When ScPtGa (P-62m) is calculated with BEEF-vdW, the volume is 18 Å³ per atom.
We ran r2SCAN+U on WCrBaO6 (No. 5) and found that its volume is 15 Å³ per atom.
We ran HSE06 on InMn2B2 (No. 65) and found that its volume is 10 Å³ per atom.
When Zr2Co2Cd (P4/mbm) is calculated with r2SCAN, the volume is 17 Å³ per atom.